Compound	Symmetry	Method	Result
Sr2Zn2BiAsF2	Imma	DFT-PBEsol	unit cell volume 655.4 Å³; number of formula units Z 4
HfTi2O6	C222, no. 21	DFT-PBE	unit cell volume 388.3 Å³; number of formula units Z 2
Mo4Se4TeS3	Cm, no. 8	PBE+D3(BJ)	unit cell volume 466.3 Å³; number of formula units Z 2; volume per atom 19.43 Å³
CrSnS3	R-3, no. 148	r2SCAN+rVV10	conventional cell volume (hexagonal axes) 1254 Å³; number of formula units Z 12
In3GaAl2Sb6	Pmm2, no. 25	DFT-PBEsol	cell volume V 380.6 Å³; number of atoms in the cell 12; volume per atom 31.72 Å³
CsCo2S2	I4/mmm	DFT-r2SCAN	unit-cell volume (10 atoms) 208.0 Å³; volume per atom 20.80 Å³
CaTi2O5	P-1, no. 2	DFT-PBEsol	unit-cell volume (16 atoms) 195.1 Å³
ScTa3N4	P-3m1	DFT-r2SCAN	unit-cell volume (Z = 1) 85.36 Å³
Se	Cmme, no. 67	optB88-vdW	cell volume V (8 atoms) 246.0 Å³
wurtzite CdS	P63mc, no. 186	PBE+D3(BJ)	cell volume (Z = 2) 102.4 Å³
CoIr2Ga3	P4/mmm, no. 123	DFT-r2SCAN	cell volume 79.08 Å³; number of atoms in the cell 6; volume per atom 13.18 Å³
VCo3	P63/mmc, no. 194	MEAM (force field)	volume of the conventional unit cell (24 atoms) 268.5 Å³
Tl2NaRhF6	Fm-3m, no. 225	DFT (LDA)	cell volume (Z = 4) 569.9 Å³
Na3HF2	P-3m1	PET-MAD-S 1.6 (machine-learned potential)	volume of the conventional unit cell 74.99 Å³; number of atoms in the cell 6
B1 ZnSe	-	DFT-r2SCAN	volume of the unit cell (Z = 4) 150.2 Å³
Fe3WCo2Ni2	Cmm2, no. 35	DFT-PBEsol	unit-cell volume (16 atoms) 177.0 Å³; volume per atom 11.06 Å³
MgGaCrO4	Imma, no. 74	DFT-r2SCAN	conventional cell volume (28 atoms) 290.1 Å³; volume per atom 10.36 Å³
Mg2Pt2SnSi	I-42d	DFT-r2SCAN	cell volume 456.0 Å³; number of formula units Z 4
GdCo2Be2	I4/mmm, no. 139	DFT-r2SCAN	unit-cell volume (Z = 2) 135.0 Å³
Hf3ScBi2As2	P3m1, no. 156	DFT-HSE06	volume of the unit cell (Z = 1) 180.4 Å³
Cd2Be3S5	I-4m2	DFT-PBEsol	unit cell volume (20 atoms) 358.2 Å³
SrRhGeSi2	I4mm	DFT-r2SCAN	unit cell volume 187.3 Å³; number of formula units Z 2
ScAg3Zn2	P63/mmc, no. 194	SevenNet-0 (machine-learned potential)	cell volume V (Z = 2) 211.6 Å³
In3N2As	P63mc	PET-OMAD-S (machine-learned potential)	unit cell volume 229.5 Å³; number of atoms in the cell 12; volume per atom 19.13 Å³